{"compound": "InAs", "system": "interstitial arsenic, in the growth regime where the defect forms most readily", "method": "r²SCAN+rVV10 with HSE06 band edges", "formation energy for E_F in the middle of the band gap [eV]": 2.53}
{"compound": "NbSeCl3", "space_group": "P2/c", "system": "Nb vacancy, in the growth that favours it most", "method": "r²SCAN+rVV10 with HSE06 band edges", "formation energy for E_F in the middle of the band gap [eV]": 1.73}
{"compound": "YMgInS4", "space_group": "Imma, no. 74", "system": "tin substitutional on indium, in the growth regime where the defect forms most readily", "method": "r²SCAN with HSE06 band edges", "formation energy for E_F in the middle of the band gap [eV]": -0.36}
{"compound": "1:2 ordered perovskite Ba3MgTa2O9", "system": "oxygen monovacancy, 6i, frac. coords. 0.17 0.83 0.68, growth conditions minimizing the defect's E_form", "method": "r²SCAN with HSE06 band edges", "remark": "further charges may be stable", "formation energy for E_F in the middle of the band gap [eV]": -1.29}
{"compound": "Rb2Pt3S4", "space_group": "Fmmm, no. 69", "system": "phosphorus substitutional on sulfur, in the growth regime where the defect forms most readily", "method": "r²SCAN+rVV10 with HSE06 band edges", "formation energy for E_F in the middle of the band gap [eV]": 1.07}
{"compound": "SrCa4O5", "space_group": "C2/m, no. 12", "system": "lanthanum substitutional on calcium, 4i, frac. coords. 0.4 0 0.6, growth conditions minimizing the defect's E_form", "method": "r²SCAN with HSE06 band edges", "remark": "further charges may be stable", "formation energy for E_F in the middle of the band gap [eV]": -1.22}
{"compound": "C15H13F", "space_group": "Cc, no. 9", "system": "sulfur substitutional on fluorine, host decomposition products as atomic reservoirs", "method": "r²SCAN+rVV10 with HSE06 band edges", "formation energy for E_F in the middle of the band gap [eV]": 0.54}
{"compound": "InGaN2", "space_group": "I-42d", "system": "Mg on Ga's site, in equilibrium with the phases into which the crystal would decompose", "method": "r²SCAN with HSE06 band edges", "formation energy for E_F in the middle of the band gap [eV]": 1.22}